DFT results

| Formula | Symmetry | Method | Result |
|---|---|---|---|
| rhombohedral CrMoF6 | #148 | DFT-PBEsol | cell volume V (hexagonal axes) 303.4 Å³; number of formula units Z 3 |
| monoclinic Cu2HgSnSe3S | #8 | optB88-vdW | cell volume V 402.6 Å³; number of formula units Z 2 |
| monoclinic GaAlAs2 | #8 | PET-OMAD-S (machine-learned potential) | cell volume V 548.0 Å³; number of formula units Z 6; volume per atom 22.84 Å³ |
| rhombohedral TlOBr | #166 | vdW-DF3-opt2 | cell volume V (hexagonal axes, 18 atoms) 373.7 Å³ |
| rhombohedral Fe2O2(SO4) | #160 | r²SCAN+U | cell volume V (hexagonal axes, 54 atoms) 671.2 Å³ |
| huntite-type gadolinium iron borate | - | hybrid DFT (HSE06) | cell volume V (hexagonal axes, Z = 3) 601.2 Å³ |
| orthorhombic CaSn2S5 | #59 | r²SCAN+rVV10 | cell volume V (Z = 2) 428.5 Å³ |
| monoclinic RuAl3 | #15 | r²SCAN+SOC | cell volume V 236.5 Å³; number of formula units Z 4; volume per atom 14.78 Å³ |
| AlSb | F-43m | PBEsol+D3 | cell volume V 233.7 Å³; number of formula units Z 4 |
| TiVC | I-42d | DFT (r2SCAN) | cell volume V (Z = 8) 288.0 Å³; volume per atom 12.00 Å³ |
| RuIr | R-3m | DFT-PBEsol | cell volume V (hexagonal axes) 82.22 Å³; number of atoms in the cell 6 |
| cubic HfIrPdAl | #216 | DFT (r2SCAN) | cell volume V 255.0 Å³; number of atoms in the cell 16; volume per atom 15.94 Å³ |